Calculated properties

PBEsol+DMFT run on V2CN (Amm2), on the lattice of Ta2CN finished: linear specific heat coefficient γ = 6.412 mJ/(mol K²)